DFT results

HfNi3Al2 in P-3m1, No. 164
functional: r2SCAN meta-GGA
net spin moment: 0.00 μ_B/atom